[DFT-HSE06] Fe9Co2Ni in P4/mmm: magnetization M = 2.56 μ_B/atom